First-principles data

trigonal Mn2O9Sr3U (space group P-3m1) by r2SCAN+U => minimum Mn–O interatomic distance 1.97 Å, minimum U–O interatomic distance 2.06 Å, minimum Sr–O interatomic distance 2.63 Å